Computed values

rhombohedral zirconium molybdenum germanide (ZrMoGe2) in R-3m / r2SCAN / cell volume (hexagonal axes): 220.8 Å³ / number of atoms in the cell: 12
monoclinic LaAsTe3 in P2_1/m / PBE / cell volume (Z = 2): 312.1 Å³
rhombohedral Na3TeO3F3 in R3 / PBEsol / cell volume (hexagonal axes): 407.3 Å³ / number of formula units Z: 3
trigonal sodium hafnium tin boride (Na2Hf5Sn2B8) in P-3m1 / r2SCAN / cell volume: 238.3 Å³ / number of atoms in the cell: 17 / volume per atom: 14.02 Å³
GeAs in Fm-3m / r2SCAN / cell volume: 155.3 Å³ / number of formula units Z: 4
orthorhombic La-Hg compound LaHg in Cmcm / r2SCAN / cell volume (Z = 4): 244.0 Å³ / volume per atom: 30.50 Å³
B2 WMo / PET-MAD-S 1.6 (machine-learned potential) / cell volume: 31.81 Å³ / number of atoms in the cell: 2
RhNi7 in Fm-3m / LDA / cell volume: 337.0 Å³ / number of formula units Z: 4 / volume per atom: 10.53 Å³
tetragonal SrCu2SiS4 in I-42m / SevenNet-0 (machine-learned potential) / cell volume (Z = 2): 318.0 Å³
monoclinic magnesium zinc oxide (MgZn3O4) in Cc / SevenNet-0+D3(BJ) (machine-learned potential) / cell volume (32 atoms): 387.0 Å³
kotoite-type magnesium orthoborate / B3LYP / cell volume: 207.9 Å³ / number of formula units Z: 2
trigonal Rb2Pb2PAs in P3m1 / r2SCAN / cell volume (6 atoms): 206.7 Å³
tetragonal platinum(II) sulfate in P4_2/m / r2SCAN / cell volume (Z = 2): 164.9 Å³
HfV2N in Cmmm / SevenNet-l3i5 (machine-learned potential) / cell volume: 106.5 Å³ / number of formula units Z: 2
tetragonal La-Y-Li-Al compound LaYLiAl in P4mm / r2SCAN-L / cell volume: 104.7 Å³ / number of atoms in the cell: 4
orthorhombic GeVO(PO4) in Pna2_1 / HSE06 / cell volume (32 atoms): 399.0 Å³ / volume per atom: 12.47 Å³
ilmenite-type calcium tin oxide / HSE06 / cell volume (hexagonal axes, 30 atoms): 400.5 Å³
MoWPd4 in Pmmn / PBEsol / cell volume: 174.8 Å³ / number of atoms in the cell: 12
monoclinic In2GaAsP2 in Cc / PET-MAD-S 1.6 (machine-learned potential) / cell volume: 590.2 Å³ / number of atoms in the cell: 24
Ti3B4F2 in P-3m1 / r2SCAN / cell volume (9 atoms): 88.65 Å³
alpha-Ti in P63/mmc / PBE / cell volume: 34.82 Å³ / number of atoms in the cell: 2
CaTaO2N in Pmc21 / vdW-DF-cx / cell volume: 243.8 Å³ / number of atoms in the cell: 20 / volume per atom: 12.19 Å³
trigonal Ta2NSe2 in P-3m1 / optB86b-vdW / cell volume (5 atoms): 86.25 Å³
cubic vanadium rhenium osmium germanide (VReOsGe) in F-43m / r2SCAN / cell volume (16 atoms): 220.0 Å³ / volume per atom: 13.75 Å³
tetragonal Sr-Sc-Hf-Pt compound SrScHfPt2 in I-4m2 / r2SCAN+SOC / cell volume: 232.0 Å³ / number of formula units Z: 2
rhombohedral Sb2Se2Te in R-3m / PBE+D3 / cell volume (hexagonal axes, Z = 3): 430.1 Å³ / volume per atom: 28.67 Å³
La2AuGaTe5 in Cmc21 / r2SCAN+rVV10 / cell volume (Z = 4): 1113 Å³
rhombohedral yttrium actinium bismuth oxide (YAcBi2O6) in R3 / r2SCAN / cell volume (hexagonal axes, Z = 3): 507.9 Å³ / volume per atom: 16.93 Å³
orthorhombic cesium lithium lutetium arsenide (Cs2LiLuAs2) in Ibam / r2SCAN+rVV10 / cell volume: 769.9 Å³ / number of formula units Z: 4 / volume per atom: 32.08 Å³
InSn2Sb in I-42d / PBEsol / cell volume (Z = 4): 558.5 Å³ / volume per atom: 34.91 Å³
rhombohedral MgYScHfO6 in R3 / HSE06 / cell volume (hexagonal axes, 30 atoms): 364.4 Å³
CaV4O8 in C2/m / r2SCAN+U / cell volume (Z = 2): 330.2 Å³